BaAuSn (P6₃/mmc) | DFT-r2SCAN | cell volume 193.2 Å³ | number of atoms in the cell 6